We ran PBE on MoN2W (P-3m1, trigonal) and found that its unit-cell volume is 40.43 Å³ and its number of formula units Z is 1. We ran HSE03 on AuInSb (I4mm, tetragonal) and found that its unit cell volume (Z = 2) is 139.5 Å³. We ran r2SCAN on BaGaOP (P3m1, trigonal) and found that its unit cell volume is 87.13 Å³ and its number of atoms in the cell is 4. We ran SevenNet-0 (machine-learned potential) on F6FeInPb (P3m1, trigonal) and found that its cell volume is 150.2 Å³ and its number of atoms in the cell is 9. When AlBaInPd (R3m, rhombohedral) is calculated with r²SCAN+SOC, the cell volume V (hexagonal axes) is 326.5 Å³ and the number of formula units Z is 3. We ran PET-MAD-S 1.6 (machine-learned potential) on Ca2HfSb4Zr (P2/m, monoclinic) and found that its unit cell volume is 223.5 Å³ and its number of formula units Z is 1. When O10Ta3V (Pm, monoclinic) is calculated with MACE-MPA-0 (machine-learned potential), the cell volume is 193.4 Å³, the number of atoms in the cell is 14 and the volume per atom is 13.82 Å³. We ran PET-MAD-S 1.6 (machine-learned potential) on LiZnAs (P4/nmm) and found that its unit cell volume (Z = 2) is 103.1 Å³. When Cu3S4V (P-43m, cubic) is calculated with HSE06, the cell volume V (Z = 1) is 162.6 Å³ and the volume per atom is 20.33 Å³. When CsKNa2Te2 (P4mm, tetragonal) is calculated with r2SCAN, the unit cell volume is 229.4 Å³ and the number of formula units Z is 1. When Al6WO12 (P1) is calculated with HSE06, the volume of the unit cell (Z = 1) is 176.1 Å³ and the volume per atom is 9.270 Å³. When CrNbO10S2 (P4, tetragonal) is calculated with SevenNet-0 (machine-learned potential), the volume of the unit cell (Z = 1) is 168.1 Å³ and the volume per atom is 12.01 Å³. When GaInN2 (P4/mmm, tetragonal) is calculated with PBEsol, the conventional cell volume is 44.70 Å³, the number of atoms in the cell is 4 and the volume per atom is 11.17 Å³. When BaCa2MgO (P4/mmm) is calculated with PBEsol, the unit cell volume is 133.7 Å³ and the number of atoms in the cell is 5. We ran LDA on AlInO3 (R-3c, rhombohedral) and found that its unit-cell volume (hexagonal axes, Z = 6) is 291.3 Å³. When B2N3Ti4 (P-3m1, trigonal) is calculated with r2SCAN, the unit cell volume (9 atoms) is 82.53 Å³. When Pb3S5Sn2 (C2/m, monoclinic) is calculated with PET-OMat-S (machine-learned potential), the unit cell volume (Z = 2) is 524.7 Å³. We ran LDA on CdMgO2 (P4/mmm, tetragonal) and found that its unit cell volume (4 atoms) is 44.82 Å³ and its volume per atom is 11.20 Å³. When Ga2Mg2O5 (P-1, triclinic) is calculated with r2SCAN, the unit cell volume (36 atoms) is 363.6 Å³ and the volume per atom is 10.10 Å³. When CsNaS (P4/nmm) is calculated with PBE+D3(BJ), the conventional cell volume (6 atoms) is 176.3 Å³. When RbNaPa2Se6 (P-31m) is calculated with r²SCAN+rVV10, the conventional cell volume (10 atoms) is 346.4 Å³. When NbPtRhZn (I-4m2, tetragonal) is calculated with HSE06, the unit-cell volume (Z = 2) is 118.4 Å³. When As3Ga7N2P2 (Cm, monoclinic) is calculated with GFN1-xTB (tight binding), the volume of the unit cell is 557.4 Å³ and the number of atoms in the cell is 28. We ran revPBE on strontium hexaferrite (SrFe12O19) (P6_3/mmc, hexagonal) and found that its unit cell volume (64 atoms) is 707.8 Å³ and its volume per atom is 11.06 Å³. When N2NbTa (P-6m2, hexagonal) is calculated with PBEsol, the unit cell volume is 42.61 Å³, the number of atoms in the cell is 4 and the volume per atom is 10.65 Å³. We ran HSE06 on LaSnSbO6 (P-31c) and found that its cell volume V (18 atoms) is 256.4 Å³. When Ag3Zn3Sn2 (Pmm2) is calculated with PET-OMAD-S (machine-learned potential), the unit cell volume is 145.7 Å³ and the number of formula units Z is 1. We ran PET-OMAD-S (machine-learned potential) on CdS2Se2Zn3 (Amm2, orthorhombic) and found that its volume of the unit cell is 353.5 Å³ and its number of atoms in the cell is 16. We ran PBE+D3(BJ) on antimony trioxide (Sb2O3) (Fdd2, orthorhombic) and found that its volume of the unit cell is 802.4 Å³ and its number of atoms in the cell is 40. We ran HSE06 on BeZnGe2As4 (I-4) and found that its volume of the conventional unit cell (16 atoms) is 339.3 Å³. When KNa3O2 (Imma, orthorhombic) is calculated with HSE06, the volume of the conventional unit cell is 444.8 Å³ and the number of formula units Z is 4. We ran r²SCAN+U on CrLa2NiO6 (P2_1/c, monoclinic) and found that its unit cell volume (20 atoms) is 236.0 Å³.